First-principles data

LuSeF (space group P4/nmm) by PET-MAD-S 1.6 (machine-learned potential) → conventional cell volume (Z = 2) 101.5 Å³
Pb2HgB2O6 (space group R-3m) by PBE → conventional cell volume (hexagonal axes) 458.8 Å³, number of atoms in the cell 33, volume per atom 13.90 Å³
V3Rh5 (space group Amm2) by SevenNet-l3i5 (machine-learned potential) → conventional cell volume 222.0 Å³, number of atoms in the cell 16
Au3In (space group P63/mmc) by PBEsol → conventional cell volume 143.2 Å³, number of atoms in the cell 8
FeNi2TeO6 (space group R3) by PET-OMat-S (machine-learned potential) (remark: not the ground state) → conventional cell volume (hexagonal axes, Z = 3) 330.5 Å³, volume per atom 11.02 Å³
Cs2BiCl5 (space group C2/m) by r2SCAN → conventional cell volume (32 atoms) 1136 Å³, volume per atom 35.50 Å³
Ta3Fe2Rh (space group Cmmm) by PBE → conventional cell volume 181.4 Å³, number of formula units Z 2
YHCl2 (space group P63/mmc) by HSE06+D3(BJ) → conventional cell volume (Z = 2) 150.4 Å³
Ca2ScSe3 (space group C2/m) by r2SCAN → conventional cell volume (Z = 2) 285.6 Å³
Cu5Te2F (space group P1) by r2SCAN+rVV10 → conventional cell volume (48 atoms) 819.8 Å³
Ba2BiNbO6 (space group P4/mmm) by PBE → conventional cell volume 163.6 Å³, number of formula units Z 1
gallium selenide (GaSe) (space group Cm) by HSE06+D3(BJ) → conventional cell volume 188.5 Å³, number of atoms in the cell 8, volume per atom 23.56 Å³